G0W0 from r2SCAN predicts that HgGeTe (P3m1) has a G0W0 band narrowing at the Fermi level (r2SCAN starting point) of -4 %, a G0W0 occupied bandwidth (r2SCAN starting point) of 5.85 eV and a Z(EF) from r2SCAN-based G0W0 of 0.736.